Computed values

crystal, space group, theory, result
MgMn2Ga2O8, Imm2, r2SCAN+U, unit cell volume 280.3 Å³; number of atoms in the cell 26
TiPt5Au3, Imm2, PBEsol, unit cell volume 280.2 Å³; number of atoms in the cell 18
Zr₆AlSiC₄, "P6̄m2, No. 187", PBEsol, conventional cell volume 182.9 Å³; number of atoms in the cell 12; volume per atom 15.24 Å³
LiGe₂(AsO₄)₃, "R3̄c, No. 167", r2SCAN+rVV10, "unit cell volume (hexagonal axes, Z = 6) 1339 Å³"
dititanium carbide (Ti₂C), "P3̄m1, No. 164", GFN1-xTB (tight binding), volume of the unit cell (3 atoms) 38.08 Å³
In2GaAlAsSb3, Cm, HSE06, unit cell volume 483.9 Å³; number of atoms in the cell 16
BaZn₂MoN₄, "Pmn2₁, No. 31", r²SCAN, conventional cell volume (Z = 2) 234.1 Å³; volume per atom 14.63 Å³
Ge5S2Se3, R-3m, PBEsol, "unit-cell volume (hexagonal axes, 30 atoms) 635.3 Å³; volume per atom 21.18 Å³"